2H-SiC in P6<sub>3</sub>mc
functional: r2SCANh
net magnetic moment: 0.00 μB per atom

Fe7InN2 in Fm-3m, +0.75% biaxial strain in the (001) plane
functional: HSE06
remark: doubtful
net magnetic moment: 1.85 μB per atom

Ge<sub>3</sub>Se<sub>4</sub> in C2/m
functional: optB86b-vdW
net magnetic moment: 0.00 μB per atom

LiMn2N3 in R-3m
functional: r²SCAN
net magnetic moment: 0.00 μB per atom

Cs<sub>2</sub>TlMnCl<sub>6</sub>, thin (110)-oriented layer, ≈8-Å-thick layer with the outermost Cl substituted by I, indices in the ordered crystal's lattice basis
functional: HSEsol
net magnetic moment: 0.40 μB per atom

CoPtNi<sub>2</sub>Al<sub>4</sub> in P4mm, (110) surface, film thickness 10.2 Å
functional: r²SCAN
net magnetic moment: 0.13 μB per atom

MoPt2Zn in P4/mmm
functional: r²SCAN
net magnetic moment: 0.00 μB per atom

AgSbS<sub>2</sub> in R-3m
functional: r²SCAN
net magnetic moment: 0.00 μB per atom